{"compound": "Sc3IrO6", "space_group": "R-3, No. 148", "system": "at 300 K", "method": "r²SCAN", "3rd-order/2nd-order force ratio in percent for thermal displacements with classical statistics": 15, "Γ_4ph as a percentage of Γ_total for heat-carrying phonons": 2, "wave-like tunneling share of κ_L in percent": 5}
{"compound": "antimony sulfobromide", "space_group": "Pnma, No. 62", "system": "at 300 K", "method": "r2SCAN+rVV10", "3rd-order/2nd-order force ratio in percent for thermal displacements with classical statistics": 16, "Γ_4ph as a percentage of Γ_total for heat-carrying phonons": 16, "wave-like tunneling share of κ_L in percent": 12}
{"compound": "TlTbP2Se6", "space_group": "P21", "system": "at 300 K", "method": "r2SCAN+rVV10", "3rd-order/2nd-order force ratio in percent for thermal displacements with classical statistics": 17, "Γ_4ph as a percentage of Γ_total for heat-carrying phonons": 11, "wave-like tunneling share of κ_L in percent": 13}
{"compound": "zirconium(IV) nitride", "space_group": "R-3m, No. 166", "system": "at 300 K", "method": "r²SCAN", "3rd-order/2nd-order force ratio in percent for thermal displacements with classical statistics": 12, "Γ_4ph as a percentage of Γ_total for heat-carrying phonons": 19, "wave-like tunneling share of κ_L in percent": 12}
{"compound": "WO2F2", "space_group": "Cmcm", "system": "at 300 K", "method": "r2SCAN+rVV10", "3rd-order/2nd-order force ratio in percent for thermal displacements with classical statistics": 14, "Γ_4ph as a percentage of Γ_total for heat-carrying phonons": 15, "wave-like tunneling share of κ_L in percent": 4}
{"compound": "Pb7SnTe8", "space_group": "Fm-3m, No. 225", "system": "at 300 K", "method": "r2SCAN+rVV10", "3rd-order/2nd-order force ratio in percent for thermal displacements with classical statistics": 26, "Γ_4ph as a percentage of Γ_total for heat-carrying phonons": 21}
{"compound": "Mo(PO4)F", "space_group": "C2/m, No. 12", "system": "at 300 K", "method": "r2SCAN+U", "3rd-order/2nd-order force ratio in percent for thermal displacements with classical statistics": 14, "Γ_4ph as a percentage of Γ_total for heat-carrying phonons": 20, "wave-like tunneling share of κ_L in percent": 7}
{"compound": "Ag2ZnF8", "space_group": "P21/c, No. 14", "system": "at 300 K", "method": "r²SCAN", "3rd-order/2nd-order force ratio in percent for thermal displacements with classical statistics": 20, "Γ_4ph as a percentage of Γ_total for heat-carrying phonons": 16, "wave-like tunneling share of κ_L in percent": 19}
{"compound": "SrLaAlO4", "space_group": "I4mm", "system": "at 600 K", "method": "r²SCAN", "3rd-order/2nd-order force ratio in percent for thermal displacements with classical statistics": 15, "Γ_4ph as a percentage of Γ_total for heat-carrying phonons": 12, "wave-like tunneling share of κ_L in percent": 12}
{"compound": "BaPdMoO6", "space_group": "P312, No. 149", "system": "at 600 K", "method": "r²SCAN", "3rd-order/2nd-order force ratio in percent for thermal displacements with classical statistics": 23, "Γ_4ph as a percentage of Γ_total for heat-carrying phonons": 16, "wave-like tunneling share of κ_L in percent": 25}
{"compound": "BaYAgO3", "space_group": "P21/m", "system": "at 300 K", "method": "r²SCAN", "3rd-order/2nd-order force ratio in percent for thermal displacements with classical statistics": 19, "Γ_4ph as a percentage of Γ_total for heat-carrying phonons": 10, "wave-like tunneling share of κ_L in percent": 7}
{"compound": "TaVO4", "space_group": "I41md, No. 109", "system": "at 300 K", "method": "r2SCAN+U", "3rd-order/2nd-order force ratio in percent for thermal displacements with classical statistics": 15, "Γ_4ph as a percentage of Γ_total for heat-carrying phonons": 6, "wave-like tunneling share of κ_L in percent": 5}
{"compound": "Y3InO6", "space_group": "R-3, No. 148", "system": "at 600 K", "method": "r²SCAN", "3rd-order/2nd-order force ratio in percent for thermal displacements with classical statistics": 21, "Γ_4ph as a percentage of Γ_total for heat-carrying phonons": 5, "wave-like tunneling share of κ_L in percent": 13}
{"compound": "SrAg2O4", "space_group": "I41/a", "system": "at 300 K", "method": "r²SCAN", "3rd-order/2nd-order force ratio in percent for thermal displacements with classical statistics": 16, "Γ_4ph as a percentage of Γ_total for heat-carrying phonons": 5, "wave-like tunneling share of κ_L in percent": 2}
{"compound": "orthorhombic gallium(III) selenide", "space_group": "Imm2, No. 44", "system": "at 600 K", "method": "r2SCAN+rVV10", "3rd-order/2nd-order force ratio in percent for thermal displacements with classical statistics": 25, "Γ_4ph as a percentage of Γ_total for heat-carrying phonons": 23, "wave-like tunneling share of κ_L in percent": 3}
{"compound": "PbFCl-type lanthanum oxychloride", "system": "at 300 K", "method": "r²SCAN", "3rd-order/2nd-order force ratio in percent for thermal displacements with classical statistics": 13, "Γ_4ph as a percentage of Γ_total for heat-carrying phonons": 9, "wave-like tunneling share of κ_L in percent": 3}
{"compound": "Cs4Mn2PdF12", "space_group": "I41/amd, No. 141", "system": "at 300 K", "method": "r2SCAN+U", "3rd-order/2nd-order force ratio in percent for thermal displacements with classical statistics": 23, "Γ_4ph as a percentage of Γ_total for heat-carrying phonons": 15, "wave-like tunneling share of κ_L in percent": 34}
{"compound": "potassium stannate trihydrate", "space_group": "R-3, No. 148", "system": "at 300 K", "method": "r²SCAN", "3rd-order/2nd-order force ratio in percent for thermal displacements with classical statistics": 21}
{"compound": "HfH2S", "space_group": "R3m, No. 160", "system": "at 600 K", "method": "r²SCAN", "3rd-order/2nd-order force ratio in percent for thermal displacements with classical statistics": 20, "Γ_4ph as a percentage of Γ_total for heat-carrying phonons": 11, "wave-like tunneling share of κ_L in percent": 2}
{"compound": "Cr2O(PO4)", "space_group": "C2/c, No. 15", "system": "at 300 K", "method": "r2SCAN+U", "3rd-order/2nd-order force ratio in percent for thermal displacements with classical statistics": 14, "Γ_4ph as a percentage of Γ_total for heat-carrying phonons": 23, "wave-like tunneling share of κ_L in percent": 7}
{"compound": "Na2TiO3", "space_group": "C2/c, No. 15", "system": "at 600 K", "method": "r²SCAN", "3rd-order/2nd-order force ratio in percent for thermal displacements with classical statistics": 24, "Γ_4ph as a percentage of Γ_total for heat-carrying phonons": 12, "wave-like tunneling share of κ_L in percent": 17}
{"compound": "MgZrRhAl", "space_group": "F-43m, No. 216", "system": "at 300 K", "method": "r²SCAN", "3rd-order/2nd-order force ratio in percent for thermal displacements with classical statistics": 12, "Γ_4ph as a percentage of Γ_total for heat-carrying phonons": 4, "wave-like tunneling share of κ_L in percent": 3}
{"compound": "Cs2UO4", "space_group": "I4/mmm", "system": "at 600 K", "method": "r²SCAN", "3rd-order/2nd-order force ratio in percent for thermal displacements with classical statistics": 25, "Γ_4ph as a percentage of Γ_total for heat-carrying phonons": 19, "wave-like tunneling share of κ_L in percent": 12}
{"compound": "Si2Se", "space_group": "Cmcm, No. 63", "system": "at 300 K", "method": "r2SCAN+rVV10", "3rd-order/2nd-order force ratio in percent for thermal displacements with classical statistics": 15, "Γ_4ph as a percentage of Γ_total for heat-carrying phonons": 13, "wave-like tunneling share of κ_L in percent": 0.00}
{"compound": "LaInO3", "space_group": "P63cm", "system": "at 300 K", "method": "r²SCAN", "3rd-order/2nd-order force ratio in percent for thermal displacements with classical statistics": 17, "Γ_4ph as a percentage of Γ_total for heat-carrying phonons": 6, "wave-like tunneling share of κ_L in percent": 5}
{"compound": "Zr(AsO4)F", "space_group": "C2/m", "system": "at 600 K", "method": "r²SCAN", "3rd-order/2nd-order force ratio in percent for thermal displacements with classical statistics": 19, "Γ_4ph as a percentage of Γ_total for heat-carrying phonons": 23, "wave-like tunneling share of κ_L in percent": 27}
{"compound": "Y6CrSi2S14", "space_group": "P1, No. 1", "system": "at 600 K", "method": "r²SCAN", "3rd-order/2nd-order force ratio in percent for thermal displacements with classical statistics": 23, "Γ_4ph as a percentage of Γ_total for heat-carrying phonons": 10, "wave-like tunneling share of κ_L in percent": 36}
{"compound": "MgRh2IrO6", "space_group": "R3, No. 146", "system": "at 300 K", "method": "r²SCAN", "3rd-order/2nd-order force ratio in percent for thermal displacements with classical statistics": 14, "Γ_4ph as a percentage of Γ_total for heat-carrying phonons": 3, "wave-like tunneling share of κ_L in percent": 1}
{"compound": "Ba2HfTiO6", "space_group": "P4mm, No. 99", "system": "at 600 K", "method": "r²SCAN", "3rd-order/2nd-order force ratio in percent for thermal displacements with classical statistics": 19, "Γ_4ph as a percentage of Γ_total for heat-carrying phonons": 13, "wave-like tunneling share of κ_L in percent": 16}
{"compound": "indium metaphosphate", "space_group": "Cc, No. 9", "system": "at 600 K", "method": "r²SCAN", "3rd-order/2nd-order force ratio in percent for thermal displacements with classical statistics": 18, "Γ_4ph as a percentage of Γ_total for heat-carrying phonons": 48, "wave-like tunneling share of κ_L in percent": 59}
{"compound": "Mg2SiO4", "space_group": "P-3m1", "system": "at 300 K", "method": "r²SCAN", "3rd-order/2nd-order force ratio in percent for thermal displacements with classical statistics": 13, "Γ_4ph as a percentage of Γ_total for heat-carrying phonons": 7, "wave-like tunneling share of κ_L in percent": 5}
{"compound": "BaCoNb2O8", "space_group": "P-1, No. 2", "system": "at 300 K", "method": "r2SCAN+U", "3rd-order/2nd-order force ratio in percent for thermal displacements with classical statistics": 15, "Γ_4ph as a percentage of Γ_total for heat-carrying phonons": 16, "wave-like tunneling share of κ_L in percent": 15}